First-principles data

Calculations on hexagonal SnAs [P6_3/mmc] with r2SCAN meta-GGA yield a bulk modulus K of 69 GPa.
With r²SCAN+rVV10, we obtain for monoclinic Hf2O3Te [P2_1/c] a bulk modulus K of 69 GPa.